## tetragonal CuCaF4 [No. 140]
r2SCANh results
band gap calculated with the r2SCANh hybrid functional: 4.21 eV
difference between the direct and fundamental band gaps (r2SCANh): 0.05 eV